Simulation summary

Crystal, Symmetry, experimental value, Method, Remark, Result
CrBO₄, I4̄, -, M06-2X, doubtful, theoretical largest eigenvalue gap in the neighborhood of the Fermi level 6.026 eV
MgPdF6, P-31c, -, r²SCAN, -, electric field gradient Vzz at Mg -0.43 ×10²¹ V/m²; asymmetry parameter of the electric field gradient at Mg 0.00; Mg quadrupolar coupling constant CQ (absolute value) 2.06 MHz; highest ν_NQR(Mg) 0.618 MHz; electric field gradient Vzz at F 22.5 ×10²¹ V/m²; asymmetry parameter of the electric field gradient at F 0.14
BiNbO4, P-1, BiNbO4 (phase not stated): density 7.297 g/cm³ (from XRD lattice parameters), r²SCAN, -, formation energy relative to the convex hull 8 meV per atom; cohesive energy 5.64 eV/atom; density ρ 7.36 g/cc; spin-orbit-corrected formation energy per atom -2.215 eV/atom
K₅CuO₂Se, P4/mmm, -, r2SCAN+rVV10, -, "density of states effective mass for electrons 2.3 m₀; effective conduction band density of states (300 K) 8.5e+19 cm^-3; energy offset of the second conduction band from the first 1.52 eV; mh* 4.9 m₀; m*_DOS,h 9.6 m₀; hole effective density of states (Nv) at 300 K 7.5e+20 cm^-3"